First-principles data

Mo4Ti5 (P-3m1, #164) was studied in DFT (r2SCAN), where its V/N equals 16 A^3/atom.
Hf2O2N (Immm, #71) was studied in r²SCAN+D4, where its V/N equals 13 A^3/atom.
Within r²SCAN+U, Y3VO8H3 (P2_1/m, #11) is found to have a V/N of 11 A^3/atom.
La6BiTe5 (C2/m) was studied in r²SCAN+rVV10, where its V/N equals 34 A^3/atom.
MnGa (P213) (at 15 GPa) was studied in MACE-MPA-0 (machine-learned potential), where its V/N equals 13 A^3/atom.
Within DFT (PBEsol), Cu7PtAu (Imm2) (+0.8% biaxial strain in the (100) plane) is found to have a V/N of 13 A^3/atom.
Within MACE-MPA-0+D3(BJ) (machine-learned potential), C6H17SbN2O5 (P-1, #2) is found to have a V/N of 9 A^3/atom.
Hg2TeS (P3m1) was studied in r²SCAN+rVV10, where its V/N equals 30 A^3/atom.